GGA-PBE gives In2YN3 (Immm) a lowest ω_opt(Γ) (< 0 if imaginary) of 116.9 1/cm.
r²SCAN gives TaHf2C2N (P-3m1) a lowest ω_opt(Γ) (< 0 if imaginary) of 101.5 1/cm.
GGA-PBEsol gives AlGa2PAs2 (I-4m2) a lowest ω_opt(Γ) (< 0 if imaginary) of 80.29 1/cm.